Computed values

FeZrSbO6 (space group P312) by derived from Berry phases for the Born charges (r²SCAN) → maximum principal value of the zirconium Born effective charge tensor 6.83 e